Simulation summary

Calculations on GaAl2P3 in P3m1 with GGA-PBEsol yield a unit cell volume of 122.1 Å³, a number of formula units Z of 1 and a volume per atom of 20.35 Å³. With rVV10, we obtain for Ge2SeTe in R3m a unit cell volume (hexagonal axes, 12 atoms) of 340.4 Å³.